Computed values

crystal	space group	method	maximum thickness-shear mode (TSM) coupling k² [%]	max. clamped-film piezoelectric constant e31,f [C/m2]	maximum energy harvesting figure of merit e31,f²/ε [GPa]
B1 O4 Sm1 Sr1	R32, rhombohedral	DFT-PBEsol	1.6	0.61	2.3